Q: What does r2SCAN+U give for triclinic Y4NiCr3O12 in P-1?
A: The conduction-band effective mass at 11° to the b direction is 1.3 m_0 and the mn* at 11° to the bc-plane normal is 9.7 m_0.

Q: What does r2SCAN+rVV10 give for triclinic CsAg2ReBr8 in P-1?
A: The total magnetic moment per atom is 0.23 μB/atom.

Q: What does r2SCAN with spin–orbit coupling give for cubic Ba2HfZrS6 in Fm-3m?
A: The spin-splitting parameter α of the conduction band is 0.00 eV Å.

Q: What does r2SCAN give for tetragonal NbZnGaAl in I-4m2?
A: The density ρ is 6.76 g cm⁻³, the formation energy with respect to competing phases is 80 meV per atom, the E_coh is 3.89 eV per atom and the D(EF) is 0.34 per eV per atom.